| compound | symmetry | theory | result |
|---|---|---|---|
| PtLi8 | I4/mmm | PET-OMAD-S (machine-learned potential) | volume of the conventional unit cell (Z = 2) 300.5 Å³ |
| Be31ZnO32 | P3m1 | r2SCAN meta-GGA | unit cell volume 448.0 Å³; number of formula units Z 1; volume per atom 7.000 Å³ |